{"formula": "Tl₂MgSnSe₄", "sg": "I-42m, tetragonal", "xc": "derived from a search for surface states (r2SCAN+rVV10)", "remark": "may differ on a face or cut of like energy; a narrow gap among heavy atoms, without spin-orbit coupling", "surface band gap as a percentage of the bulk gap at the semi-local level [%]": 100}